DFT results

* ScGaO3 (C2/m): r2SCAN with independent particles and HSE06's gap, where absorption reaches 1 per μm absorption onset (α = 1 μm⁻¹) 5.40 eV
* YZr3Ni5Sb5 (P1): r2SCAN with independent particles and HSE06's gap, where absorption reaches 1 per μm (remark: by direct transitions alone, 0.63 eV above the indirect gap) absorption onset (α = 1 μm⁻¹) 1.32 eV
* ordered MgTe0.5Se0.5 (R3m): r2SCAN+rVV10 with independent particles and HSE06's gap, where absorption reaches 1 per μm (remark: 0.53 eV above the gap) absorption onset (α = 1 μm⁻¹) 3.16 eV